DFT results

According to r²SCAN, Rh5Ni2Fe in I4/mmm has a density of states at the Fermi level of 0.95 per eV per atom.
At the r²SCAN level, NbTi2Si2 in P4/mbm shows a density of states at the Fermi level of 0.45 per eV per atom.
According to r²SCAN, Y2AgAu3Al4 in P-4m2 has a density of states at the Fermi level of 0.41 per eV per atom.
According to r²SCAN, V4InSnC2 in P-6m2 has a density of states at the Fermi level of 0.67 per eV per atom.
According to r²SCAN, Au2SrSi2 in I4/mmm has a density of states at the Fermi level of 0.30 per eV per atom.
According to r²SCAN, Cu5Pd4Ge in P-1 has a density of states at the Fermi level of 0.27 per eV per atom.
At the r²SCAN level, Be2PtCo in Fm-3m shows a density of states at the Fermi level of 0.22 per eV per atom.
At the r²SCAN level, Sc2ZrGa2 in P4/mbm shows a density of states at the Fermi level of 0.82 per eV per atom.